First-principles data

1. La₅Nd₃O₁₂ (P3m1, #156), substitutional nitrogen impurity at the oxygen site: the study of a defect (r²SCAN, against HSE06's band edges) E_form (mid-gap Fermi level, growth conditions favoring the defect) 1.19 eV
2. orthorhombic-II HfO₂, substitutional cobalt impurity at the hafnium site: the study of a defect (r²SCAN, against HSE06's band edges) E_form (mid-gap Fermi level, growth conditions favoring the defect) 1.21 eV
3. Ba₂Bi₂O₅ (P2₁/c, #14), substitutional sodium impurity at the bismuth site: the study of a defect (r²SCAN, against HSE06's band edges, with one trapped carrier's self-interaction removed) E_form (mid-gap Fermi level, growth conditions favoring the defect) 1.32 eV
4. Ga₃Si₄S₃ (P3̄m1, #164), interstitial hydrogen: the study of a defect (r²SCAN+rVV10, against HSE06's band edges) E_form (mid-gap Fermi level, growth conditions favoring the defect) 1.65 eV